{"formula": "NiPr", "sg": "No. 63", "xc": "r2SCAN, quasi-harmonic to first order, at constant pressure, with the electrons' part, if any", "heat capacity at constant pressure at room temperature (r2SCAN) [J/(mol K)]": 50.8}
{"formula": "Mg13Dy3", "sg": "No. 221", "xc": "r2SCAN, quasi-harmonic to first order, at constant pressure, with the electrons' part, if any", "heat capacity at constant pressure at room temperature (r2SCAN) [J/(mol K)]": 390}
{"formula": "orthorhombic CaZrO3", "sg": "Pnma", "observed": "heat capacity 99.2 J/(mol K) (300 K)", "xc": "r2SCAN, quasi-harmonic to first order, at constant pressure, with the electrons' part, if any", "heat capacity at constant pressure at room temperature (r2SCAN) [J/(mol K)]": 101.5}
{"formula": "GeSi7", "sg": "No. 215", "xc": "r2SCAN, quasi-harmonic to first order, at constant pressure, with the electrons' part, if any", "heat capacity at constant pressure at room temperature (r2SCAN) [J/(mol K)]": 161.6}
{"formula": "MnP-type PdSi", "sg": "Pnma", "xc": "r2SCAN, quasi-harmonic to first order, at constant pressure, with the electrons' part, if any", "heat capacity at constant pressure at room temperature (r2SCAN) [J/(mol K)]": 46.6}
{"formula": "Ti3HfB8", "sg": "No. 191", "xc": "r2SCAN, quasi-harmonic to first order, at constant pressure, with the electrons' part, if any", "heat capacity at constant pressure at room temperature (r2SCAN) [J/(mol K)]": 182}
{"formula": "rutile-type chromium dioxide (CrO2)", "xc": "r2SCAN, quasi-harmonic to first order, at constant pressure, with the electrons' part, if any", "heat capacity at constant pressure at room temperature (r2SCAN) [J/(mol K)]": 54.6}
{"formula": "La3Se4", "sg": "No. 220", "xc": "r2SCAN, quasi-harmonic to first order, at constant pressure, with the electrons' part, if any", "heat capacity at constant pressure at room temperature (r2SCAN) [J/(mol K)]": 179.2}
{"formula": "Zr2Ge", "sg": "No. 140", "xc": "r2SCAN+rVV10, quasi-harmonic to first order, at constant pressure, with the electrons' part, if any", "heat capacity at constant pressure at room temperature (r2SCAN) [J/(mol K)]": 72.0}
{"formula": "FeSiB", "sg": "No. 63", "xc": "r2SCAN, quasi-harmonic to first order, at constant pressure, with the electrons' part, if any", "heat capacity at constant pressure at room temperature (r2SCAN) [J/(mol K)]": 60.3}
{"formula": "Mo3W", "sg": "No. 223", "xc": "r2SCAN, quasi-harmonic to first order, at constant pressure, with the electrons' part, if any", "heat capacity at constant pressure at room temperature (r2SCAN) [J/(mol K)]": 95.6}
{"formula": "Ga2Mn6C", "sg": "No. 123", "xc": "r2SCAN, quasi-harmonic to first order, at constant pressure, with the electrons' part, if any", "heat capacity at constant pressure at room temperature (r2SCAN) [J/(mol K)]": 206.1}
{"formula": "TaB", "sg": "Cmcm", "observed": "heat capacity 47.34 J/(mol K) (CrB type)", "xc": "r2SCAN, quasi-harmonic to first order, at constant pressure, with the electrons' part, if any", "heat capacity at constant pressure at room temperature (r2SCAN) [J/(mol K)]": 37.8}
{"formula": "Ti3InC2", "sg": "P63/mmc", "xc": "r2SCAN, quasi-harmonic to first order, at constant pressure, with the electrons' part, if any", "heat capacity at constant pressure at room temperature (r2SCAN) [J/(mol K)]": 117.0}
{"formula": "orthorhombic BeSiN2", "sg": "Pna21", "xc": "r2SCAN, quasi-harmonic to first order, at constant pressure, with the electrons' part, if any", "heat capacity at constant pressure at room temperature (r2SCAN) [J/(mol K)]": 51.2}
{"formula": "Y2Pb2O7", "sg": "No. 227", "xc": "r2SCAN, quasi-harmonic to first order, at constant pressure, with the electrons' part, if any", "heat capacity at constant pressure at room temperature (r2SCAN) [J/(mol K)]": 229}
{"formula": "Al2Ge2O7", "sg": "No. 2", "xc": "r2SCAN, quasi-harmonic to first order, at constant pressure, with the electrons' part, if any", "heat capacity at constant pressure at room temperature (r2SCAN) [J/(mol K)]": 184}
{"formula": "InAgSeS", "sg": "No. 9", "xc": "r2SCAN+rVV10, quasi-harmonic to first order, at constant pressure, with the electrons' part, if any", "heat capacity at constant pressure at room temperature (r2SCAN) [J/(mol K)]": 94.4}
{"formula": "HgNaPO4", "sg": "No. 63", "xc": "r2SCAN, quasi-harmonic to first order, at constant pressure, with the electrons' part, if any", "heat capacity at constant pressure at room temperature (r2SCAN) [J/(mol K)]": 129.5}
{"formula": "zinc-blende indium nitride (InN)", "observed": "InN (P63mc): heat capacity 9.96 cal/(mol K) (298.15 K)", "xc": "r2SCAN, quasi-harmonic to first order, at constant pressure, with the electrons' part, if any", "heat capacity at constant pressure at room temperature (r2SCAN) [J/(mol K)]": 39.2}
{"formula": "Bi2Na3K3", "sg": "No. 129", "xc": "r2SCAN+rVV10, quasi-harmonic to first order, at constant pressure, with the electrons' part, if any", "heat capacity at constant pressure at room temperature (r2SCAN) [J/(mol K)]": 205.6}
{"formula": "Au6Hf11N6", "sg": "No. 59", "xc": "r2SCAN, quasi-harmonic to first order, at constant pressure, with the electrons' part, if any", "heat capacity at constant pressure at room temperature (r2SCAN) [J/(mol K)]": 515}
{"formula": "Ni7Ir3", "sg": "C2/m", "xc": "r2SCAN, quasi-harmonic to first order, at constant pressure, with the electrons' part, if any", "heat capacity at constant pressure at room temperature (r2SCAN) [J/(mol K)]": 246}
{"formula": "Ni2FeMnB4", "sg": "No. 25", "xc": "r2SCAN, quasi-harmonic to first order, at constant pressure, with the electrons' part, if any", "heat capacity at constant pressure at room temperature (r2SCAN) [J/(mol K)]": 150.4}
{"formula": "calcite-type gallium borate (GaBO3)", "sg": "No. 167", "xc": "r2SCAN, quasi-harmonic to first order, at constant pressure, with the electrons' part, if any", "heat capacity at constant pressure at room temperature (r2SCAN) [J/(mol K)]": 76.0}
{"formula": "Fe3NiP4", "sg": "Pm", "xc": "r2SCAN, quasi-harmonic to first order, at constant pressure, with the electrons' part, if any", "heat capacity at constant pressure at room temperature (r2SCAN) [J/(mol K)]": 175.2}
{"formula": "Li2NaP", "sg": "No. 225", "xc": "r2SCAN+rVV10, quasi-harmonic to first order, at constant pressure, with the electrons' part, if any", "heat capacity at constant pressure at room temperature (r2SCAN) [J/(mol K)]": 91.2}
{"formula": "PuB2C", "sg": "No. 166", "xc": "r2SCAN, quasi-harmonic to first order, at constant pressure, with the electrons' part, if any", "heat capacity at constant pressure at room temperature (r2SCAN) [J/(mol K)]": 68.4}
{"formula": "ScAl3Se6", "sg": "P-31c", "xc": "r2SCAN, quasi-harmonic to first order, at constant pressure, with the electrons' part, if any", "heat capacity at constant pressure at room temperature (r2SCAN) [J/(mol K)]": 228}